Calculated properties

formula	space group	theory	remark	magnetic moment per formula unit [μB]
Co1 Ni1 Y1	Imma, no. 74	r²SCAN	-	0.00
tetragonal scheelite BiVO4	I41/a	r²SCAN+rVV10	-	0.00
CdGeO3 ilmenite	R-3, no. 148	HSE	-	0.00
Pt2 Se1	P-1, no. 2	r²SCAN+rVV10	-	0.00
Nb1 Zn6 Zr1	Fm-3m, no. 225	r²SCAN	-	0.00
Fe1 Pd3 Pt4	I4/mmm, no. 139	GGA-PBEsol	doubtful	5.20
Mg4ReN5	I4	GGA-PBEsol	-	0.00
Ba4 K1 O5	Immm, no. 71	r²SCAN+rVV10	the magnetic order is undecided	1.0